Ag₅CuSn₂ [No. 6] by PET-OMat-S (machine-learned potential) -> volume of the unit cell (Z = 1) 149.5 Å³, volume per atom 18.68 Å³
NdMnCoSiC [C2/m] by DFT (r2SCAN) -> volume of the unit cell (Z = 4) 291.4 Å³
1T-LiTiS2 [P-3m1] by r2SCAN+rVV10 -> volume of the unit cell 63.56 Å³, number of atoms in the cell 4
TiPtSi₂ [No. 47] by AM05 -> volume of the unit cell (Z = 1) 55.30 Å³, volume per atom 13.83 Å³
melilite-type Sr₂MgGe₂O₇ by DFT (r2SCAN) -> volume of the unit cell (24 atoms) 356.5 Å³
WC-type molybdenum monophosphide by DFT (PBE) -> volume of the unit cell (2 atoms) 29.02 Å³, volume per atom 14.51 Å³
Cu₂SiSeTe₂ [No. 36] by DFT (r2SCAN) -> volume of the unit cell (24 atoms) 579.6 Å³
CdMg5S6 [P3m1] by HSEsol -> volume of the unit cell (12 atoms) 272.0 Å³
double perovskite Ca₂FeWO₆ by DFT (r2SCAN) -> volume of the unit cell (20 atoms) 232.4 Å³
EuI3 [P63/m] by MACE-MPA-0 (machine-learned potential) (remark: doubtful: it relaxed to a cell whose proportions differ from the given one's by over 8%) -> volume of the unit cell 317.0 Å³, number of formula units Z 2
Zr₅Os₃ [No. 193] by DFT (r2SCAN) -> volume of the unit cell 308.3 Å³, number of atoms in the cell 16, volume per atom 19.27 Å³
Sn₆GePb₉ [No. 160] by RPBE -> volume of the unit cell (hexagonal axes) 2018 Å³, number of atoms in the cell 48
Ta₄Pt₂CoNiCu₄Al₄ [No. 121] by DFT (r2SCAN) -> volume of the unit cell 452.7 Å³, number of atoms in the cell 32, volume per atom 14.15 Å³
Ca₂LaTaO₆ [No. 148] by DFT (r2SCAN) -> volume of the unit cell (hexagonal axes, Z = 3) 435.1 Å³, volume per atom 14.50 Å³
YAlO₃ (yttrium monoaluminate) [No. 62] by BLYP -> volume of the unit cell 214.2 Å³, number of formula units Z 4
B2 NiAl [Pm-3m] by DFT (PBE) -> volume of the unit cell (2 atoms) 24.22 Å³
Sc₂TeO₆ (scandium tellurate) [No. 136] by DFT (PBE) -> volume of the unit cell (Z = 2) 218.5 Å³, volume per atom 12.14 Å³
La₃Al₅SnO₁₄ [No. 150] by hybrid DFT (HSE06) -> volume of the unit cell 291.7 Å³, number of formula units Z 1, volume per atom 12.68 Å³
Ca₂LaRuO₆ [No. 36] by DFT (r2SCAN) -> volume of the unit cell (Z = 4) 602.0 Å³
YBC3 [Pmc21] by DFT (PBE) -> volume of the unit cell 99.20 Å³, number of formula units Z 2
Ag₂BeGeS₄ [No. 31] by hybrid DFT (HSE06) -> volume of the unit cell (16 atoms) 319.2 Å³
Sn₃PbSe₄ [No. 221] by PET-MAD-S 1.6 (machine-learned potential) -> volume of the unit cell (8 atoms) 223.9 Å³
Ca₃CTe [No. 221] by PET-MAD-S 1.6 (machine-learned potential) -> volume of the unit cell 124.5 Å³, number of atoms in the cell 5
NbNiMo4 [Cmmm] by SevenNet-0 (machine-learned potential) -> volume of the unit cell 187.1 Å³, number of atoms in the cell 12